| Crystal | Space group | Method | Remark | Intrinsic Seebeck coefficient along the a axis at 600 K [μV/K] | Intrinsic Seebeck coefficient along the a axis at 900 K [μV/K] | Intrinsic Seebeck coefficient along the c axis at 600 K [μV/K] | Intrinsic Seebeck coefficient along the c axis at 900 K [μV/K] |
|---|---|---|---|---|---|---|---|
| tetragonal Zr3Pd4Bi2Sb2 | I-42m | r2SCAN with spin–orbit coupling | The undoped crystal's own electrons and holes change the coefficient by 10 μV/K or more up to 10¹⁸ per cm³ at 600 K and up to 10¹⁹ at 900 K, and the second set's often at heavier doping and lower temperature too. Those values, of which some even have their sign reversed, hang on the gap, and on giving electrons and holes the same relaxation time. HSE06 gives these bands a gap of 0.78 eV | 40 | -30 | -226 | -181 |